DFT results

Task: estimate the HSE03 result for ScTi2N3 (P-3m1).
Answer: volume of the conventional unit cell 59.33 Å³ and number of atoms in the cell 6

Task: estimate the LDA result for K2Au3Pb (Pmma).
Answer: unit-cell volume 320.6 Å³ and number of formula units Z 2